DFT results

We ran DFT-r2SCAN on Co3LaZn2 (space group P6/mmm) and found that its nearest-neighbour bond length d(Co–Zn) is 2.54 Å and its nearest-neighbour bond length d(La–Zn) is 2.96 Å.